First-principles data

Task: estimate the DFT-PBEsol result for aluminum arsenide.
Answer: unit-cell parameter a 5.682 Å, density ρ 3.690 g/cc, mean distance to the closest neighbouring atom 2.460 Å and average distance from Al to its 4 nearest neighbors 2.460 Å
As measured, it has a = 5.66 Å (zincblende, 291 K) and a density of 3.76 g/cm³ (zincblende, calculated from lattice parameter).

Task: estimate the DFT-PBEsol result for indium nitride.
Answer: unit-cell parameter a 3.540 Å, unit-cell edge length c 5.721 Å, density ρ 6.889 g/cc, mean distance to the closest neighbouring atom 2.159 Å, shortest center-to-vertex distance in the In coordination polyhedron 2.159 Å and longest In bond length in the first coordination shell 2.167 Å
As measured, it has a = 3.545, c = 5.703 Å (wurtzite, polycrystal, c-axis oriented) and a density of 6.88 g/cm³.

Task: estimate the DFT-r2SCAN result for KScHf2O6 [Amm2] (P = 10 GPa).
Answer: unit-cell parameter a 8.027 Å, cell parameter along the b axis 5.564 Å, unit-cell edge length c 5.756 Å, density ρ 6.937 g/cc, mean distance to the closest neighbouring atom 2.063 Å and shortest center-to-vertex distance in the O coordination polyhedron 1.980 Å

Q: What does DFT-PBEsol give for rock-salt barium sulfide [Fm-3m]?
A: The unit-cell parameter a is 6.343 Å, the density ρ is 4.410 g/cc, the mean distance to the closest neighbouring atom is 3.171 Å, the shortest center-to-vertex distance in the S coordination polyhedron is 3.171 Å and the longest S bond length in the first coordination shell is 3.171 Å.
When it is measured, a = 6.386 Å (rock salt) and the density is 4.25 g/cm³.

Task: estimate the rev-vdW-DF2 result for NbMoSe4 [P-6m2] (-1.2% (0001) biaxial strain).
Answer: unit-cell parameter a 3.336 Å, unit-cell edge length c 12.95 Å, density ρ 6.717 g/cc, mean distance to the closest neighbouring atom 2.565 Å, shortest center-to-vertex distance in the Se coordination polyhedron 2.545 Å and longest Se bond length in the first coordination shell 2.586 Å

Q: What does DFT-PBEsol give for Sn5Ge2Si5 [Pmm2]?
A: The unit-cell parameter a is 4.169 Å, the cell parameter along the b axis is 4.202 Å and the unit-cell edge length c is 17.85 Å.

Task: estimate the PBE+D3(BJ) result for yttrium monochloride [R-3m].
Answer: unit-cell parameter a 3.683 Å, unit-cell edge length c 27.96 Å, density ρ 3.772 g/cc, mean distance to the closest neighbouring atom 2.760 Å and average layer spacing d_avg 9.320 Å

Q: What does DFT-PBEsol give for YScIn2N4 [R-3m]?
A: The unit-cell parameter a is 3.331 Å, the unit-cell edge length c is 31.55 Å, the density ρ is 6.896 g/cc and the mean distance to the closest neighbouring atom is 2.318 Å.